First-principles data

Formula, Theory, Remark, Result
orthorhombic perovskite-type LaScO₃(100)–Bi(0001) interface, r2SCAN+rVV10, this method failed a lab check: a work of adhesion's change between two substrates, interface separation energy 0.420 J m⁻²; work of adhesion (capped at twice the metal surface energy) 0.415 J m⁻²; Young–Dupré contact angle 70.4 deg
P63/mmc GaSe(0001) on P21/c Ag2SiS3(10-1), r2SCAN+rVV10, -, work of separation per unit area 0.210 J m⁻²; shortest film–substrate distance 2.78 Å; dipole-induced potential shift at the interface -0.402 eV